Computed values

Crystal & Space group & Method & Result \\
\hline
Ca$_2$Pd$_4$GeP$_3$ & P-4m2, tetragonal & r²SCAN & mean net atomic charge of Ca from Bader analysis 1.44 e; mean net atomic charge of Pd from Bader analysis -0.40 e; mean net atomic charge of Ge from Bader analysis 0.21 e; mean net atomic charge of P from Bader analysis -0.50 e \\
Remeika phase La$_3$Ir$_4$Sn$_{13}$ & - & r²SCAN & mean net atomic charge of La from Bader analysis 1.50 e; mean net atomic charge of Ir from Bader analysis -1.38 e; mean net atomic charge of Sn from Bader analysis 0.08 e \\
SrEr$_2$Se$_4$ & Pnma, orthorhombic & r²SCAN+rVV10 & mean net atomic charge of Sr from Bader analysis 1.53 e; mean net atomic charge of Er from Bader analysis 1.91 e; mean net atomic charge of Se from Bader analysis -1.34 e \\
Nb$_2$Rh$_2$GaBi & I-42d, tetragonal & r²SCAN & mean net atomic charge of Nb from Bader analysis 1.30 e; mean net atomic charge of Rh from Bader analysis -1.29 e; mean net atomic charge of Ga from Bader analysis 0.12 e; mean net atomic charge of Bi from Bader analysis -0.15 e \\
Ba$_2$MnIr$_3$O$_{12}$ & R-3m, rhombohedral & r²SCAN & mean net atomic charge of Ba from Bader analysis 1.69 e; mean net atomic charge of Mn from Bader analysis 2.02 e; mean net atomic charge of Ir from Bader analysis 2.16 e; mean net atomic charge of O from Bader analysis -0.99 e \\
Rb$_2$BaMgF$_6$ & P2$_1$/c, monoclinic & r²SCAN & mean net atomic charge of Rb from Bader analysis 0.90 e; mean net atomic charge of Ba from Bader analysis 1.69 e; mean net atomic charge of Mg from Bader analysis 1.79 e; mean net atomic charge of F from Bader analysis -0.88 e \\
CaY2Ni9 & R-3m & r²SCAN & mean net atomic charge of Ca from Bader analysis 1.33 e; mean net atomic charge of Y from Bader analysis 1.54 e; mean net atomic charge of Ni from Bader analysis -0.49 e \\
NaLiMn$_2$Br$_6$ & R3, rhombohedral & r²SCAN+U+rVV10 & mean net atomic charge of Na from Bader analysis 0.87 e; mean net atomic charge of Li from Bader analysis 0.91 e; mean net atomic charge of Mn from Bader analysis 1.37 e; mean net atomic charge of Br from Bader analysis -0.75 e \\